With r²SCAN, we obtain for Sr$_6$PbGeO$_2$ [R32] a density of 5.22 g/cm^3, a ΔE vs. competing phases of 10 meV/atom and an E$_{coh}$ per atom of 3.93 eV/atom.